DFT results

- Ni2AgCuIn8 intermetallic [P422], (110) surface plane, 4.6 Å thin film: hybrid DFT (HSE06) (remark: doubtful) density of states within about 0.2 eV of the Fermi energy 0.469 states/eV per atom
- C2SiTa [Pmn21]: DFT (PBEsol) lowest zone-center optical phonon frequency (negative if imaginary) 108.5 1/cm, electron-phonon coupling parameter 0.548, electron mean free path λ (300 K) 3.124 nm
- magnesium cobalt vanadium oxide (Mg6CoVO8) [P4/mmm]: r²SCAN+U electron mass parallel to the c-axis 5.3 m0
- magnesium indium telluride (Mg29In2Te32) [P-42m], (001) surface plane: r²SCAN+rVV10 surface ionization potential (IP) 4.28 eV
- yttrium copper gold oxide (Y2CuAuO4) [P-6m2]: DFT (r2SCAN) electron effective mass 0.61 m0
- anatase (O2Ti), nitrogen-for-oxygen substitution: hybrid DFT (HSE06) metastable E(5+/6+) - E_VBM 0.94 eV, metastable E_CBM - E(5+/6+) 2.71 eV, metastable E(4+/5+) - E_VBM 2.27 eV, metastable E_CBM - E(4+/5+) 1.38 eV, metastable E(3+/4+) - E_VBM 2.41 eV, metastable E_CBM - E(3+/4+) 1.24 eV
- Ca2Pt2ZnSn3 [Cm]: DFT (r2SCAN) average QTAIM atomic volume of Ca 14.0 Å³, average QTAIM atomic volume of Pt 26.8 Å³, average QTAIM atomic volume of Zn 17.3 Å³, average QTAIM atomic volume of Sn 25.1 Å³
- Sc2RhGe2 [P4/mbm]: DFT (r2SCAN) elastic stiffness C11 186 GPa, elastic stiffness C12 147 GPa, elastic stiffness C13 71.9 GPa, elastic stiffness C33 202 GPa, elastic stiffness C44 75.4 GPa, elastic stiffness C66 99.8 GPa
- CrMnCuAu intermetallic [I-4m2]: DFT (r2SCAN) magnitude of the Mn quadrupole coupling constant 12.9 MHz, highest ν_NQR(Mn) 3.87 MHz, main component V_zz of the EFG tensor at Cu -1.93 ×10²¹ V/m², electric field gradient asymmetry η at the copper nucleus 0.00, magnitude of the Cu quadrupole coupling constant 10.3 MHz, highest ν_NQR(Cu) 5.14 MHz
- Cs2TaAt6 [I4/mmm]: r²SCAN+rVV10 ΔH_f -0.88 eV per atom
- Cu3NbSTe3 [R3m]: r²SCAN+rVV10 ΔH_f -0.42 eV per atom
- BrI6Nb3Te [P3m1]: r²SCAN+rVV10 main component V_zz of the EFG tensor at Br -13.9 ×10²¹ V/m², electric field gradient asymmetry η at the bromine nucleus 0.00, magnitude of the Br quadrupole coupling constant 103 MHz, highest ν_NQR(Br) 51.7 MHz
- BaDy2NiO5 [Immm], (011) surface, ending in half a plane of Ba over O, from the bulk band edges: hybrid DFT (HSE06) (remark: 4f levels left out) surface ionization potential (IP) 3.56 eV
- AgCeNSe [P4/nmm]: DFT (r2SCAN) main component V_zz of the EFG tensor at Ag -1.62 ×10²¹ V/m², electric field gradient asymmetry η at the silver nucleus 0.00, main component V_zz of the EFG tensor at Ce 15.9 ×10²¹ V/m², electric field gradient asymmetry η at the cerium nucleus 0.00, main component V_zz of the EFG tensor at N 0.45 ×10²¹ V/m², electric field gradient asymmetry η at the nitrogen nucleus 0.00
- Gd3NTe3 [P21/c]: r²SCAN+rVV10 rigidity modulus 21 GPa, Young's modulus of elasticity 56 GPa
- rocksalt CHf [Fm-3m], sodium-for-hafnium substitution, 1 of 16 replaced: vdW-DF3-opt1 density of states within about 0.4 eV of the Fermi energy 0.258 states/eV per atom